Calculated properties

We ran r2SCAN on Ba₄AlSi₃ [Pmm2] and found that its volume of the unit cell is 265.9 Å³ and its number of atoms in the cell is 8. When In2AlPAs2 [Cm] is calculated with M06-SX, the volume of the unit cell is 301.8 Å³ and the number of atoms in the cell is 12. We ran r2SCANh on LaAgO₂ [Pnnm] and found that its volume of the unit cell is 131.5 Å³, its number of formula units Z is 2 and its volume per atom is 16.44 Å³. We ran r2SCAN+rVV10 on FeOCl·H₂O [P2₁] and found that its volume of the unit cell is 158.8 Å³ and its number of formula units Z is 2. When TiW8 [I4/mmm] is calculated with SG4, the volume of the unit cell is 282.3 Å³ and the number of formula units Z is 2. When stannite CZTS is calculated with r2SCAN, the volume of the unit cell is 317.0 Å³ and the number of formula units Z is 2. When Ba2TaNbO7 [Amm2] is calculated with r2SCAN, the volume of the unit cell is 649.0 Å³, the number of atoms in the cell is 44 and the volume per atom is 14.75 Å³. We ran PBEsol on HfAu₅Al [P4/mmm] and found that its volume of the unit cell (Z = 1) is 125.4 Å³. We ran r2SCAN on Ge3C [C2/m] and found that its volume of the unit cell (16 atoms) is 269.1 Å³. We ran r2SCAN on NaSr3SiS3 [P-1] and found that its volume of the unit cell (Z = 8) is 1721 Å³ and its volume per atom is 26.89 Å³. We ran r2SCAN+D3(BJ)+SOC on Sc₂InN₃ [Pmmn] and found that its volume of the unit cell (Z = 2) is 140.0 Å³ and its volume per atom is 11.66 Å³. When Y₂ZrP₃ [P3̄m1] is calculated with r2SCAN, the volume of the unit cell (Z = 1) is 127.1 Å³ and the volume per atom is 21.19 Å³. When CdHgSeTe [R3m] is calculated with PBE+D3, the volume of the unit cell (hexagonal axes) is 386.3 Å³ and the number of formula units Z is 3. When Ac3O4Br [P4/mmm] is calculated with AM05, the volume of the unit cell (Z = 1) is 173.8 Å³. We ran r2SCAN on Ca₂Zn₄GaGe₃ [P4̄m2] and found that its volume of the unit cell (Z = 1) is 188.9 Å³. When 2H-copper aluminum oxide [P6₃/mmc] is calculated with r2SCAN, the volume of the unit cell is 79.20 Å³ and the number of atoms in the cell is 8. When Ce₂H₂I₃Cl [P3m1] is calculated with r2SCAN+rVV10, the volume of the unit cell is 217.8 Å³ and the number of formula units Z is 1. We ran r2SCAN on TiNbMoN3 [Cm] and found that its volume of the unit cell is 121.8 Å³, its number of atoms in the cell is 12 and its volume per atom is 10.15 Å³. When AgZrRuRh [F4̄3m] is calculated with HSEsol, the volume of the unit cell (Z = 4) is 251.9 Å³ and the volume per atom is 15.75 Å³. We ran PBEsol on A15 Nb₃Ga and found that its volume of the unit cell (Z = 2) is 134.1 Å³. We ran r2SCAN+U on Cs₂AgPuBr₆ [C2/m] and found that its volume of the unit cell (Z = 2) is 737.4 Å³. We ran LDA on HfW [P4/nmm] and found that its volume of the unit cell (4 atoms) is 70.84 Å³. When Fr₂GeSe₃ [C2/m] is calculated with r2SCAN+rVV10, the volume of the unit cell is 925.7 Å³ and the number of atoms in the cell is 24. We ran r2SCAN on Ca₂Au₃Ga₄Sn [P4̄m2] and found that its volume of the unit cell (10 atoms) is 208.7 Å³ and its volume per atom is 20.87 Å³.